Task: estimate the r2SCAN meta-GGA result for Sc4PtAu3 (Pmmm).
Answer: distance to the convex hull 10 meV atom⁻¹, E_coh 4.97 eV per atom, density of states at the Fermi level 0.60 per eV per atom, bare linear specific-heat coefficient γb 11.36 mJ/(mol K²), ρ_calc 10.58 g cm⁻³ and formation energy per atom including spin-orbit coupling -0.984 eV per atom

Q: What does r2SCAN meta-GGA give for MgZn3S4 (I-42m)?
A: The heat capacity Cv at 50 K is 43.2 J/(mol K), the heat capacity Cv at 100 K is 97.6 J/(mol K), the heat capacity Cv at 200 K is 157.6 J/(mol K), the heat capacity Cv at 298 K is 178.4 J/(mol K), the heat capacity Cv at 600 K is 193.6 J/(mol K) and the heat capacity Cv at 1000 K is 197.6 J/(mol K).

Task: estimate the r2SCAN meta-GGA result for LaYAl2 (No. 38).
Answer: distance to the convex hull 49 meV atom⁻¹, E_coh 4.23 eV per atom, density of states at the Fermi level 0.70 per eV per atom, bare linear specific-heat coefficient γb 6.56 mJ/(mol K²) and ρ_calc 4.19 g cm⁻³

Q: What does r2SCAN meta-GGA give for LaRh2SnP (No. 129)?
A: The distance to the convex hull is 20 meV atom⁻¹, the E_coh is 5.32 eV per atom, the density of states at the Fermi level is 0.55 per eV per atom, the bare linear specific-heat coefficient γb is 6.50 mJ/(mol K²), the ρ_calc is 8.67 g cm⁻³ and the formation energy per atom including spin-orbit coupling is -1.031 eV per atom.

Task: estimate the r2SCAN meta-GGA result for Pd9ZnAl2 (No. 123).
Answer: distance to the convex hull 55 meV atom⁻¹, E_coh 4.30 eV per atom, density of states at the Fermi level 0.82 per eV per atom, bare linear specific-heat coefficient γb 23.3 mJ/(mol K²) and ρ_calc 10.27 g cm⁻³

Q: What does r2SCAN meta-GGA give for Zn2Ga3Al6 (No. 166)?
A: The distance to the convex hull is 66 meV atom⁻¹, the E_coh is 2.93 eV per atom, the density of states at the Fermi level is 0.34 per eV per atom, the bare linear specific-heat coefficient γb is 8.9 mJ/(mol K²) and the ρ_calc is 4.73 g cm⁻³.

Q: What does r2SCAN meta-GGA give for SrMg2F6 (No. 162)?
A: The vibrational entropy at 50 K is 14.4 J/(mol K), the vibrational entropy at 100 K is 53.1 J/(mol K), the vibrational entropy at 200 K is 136.8 J/(mol K), the vibrational entropy at 298 K is 206.1 J/(mol K), the vibrational entropy at 600 K is 348.3 J/(mol K) and the vibrational entropy at 1000 K is 459.9 J/(mol K).

Task: estimate the r2SCAN meta-GGA result for TiTa2Nb2 (No. 12).
Answer: distance to the convex hull 29 meV atom⁻¹, E_coh 6.67 eV per atom, density of states at the Fermi level 1.55 per eV per atom, bare linear specific-heat coefficient γb 18.20 mJ/(mol K²), ρ_calc 11.09 g cm⁻³ and formation energy per atom including spin-orbit coupling 0.020 eV per atom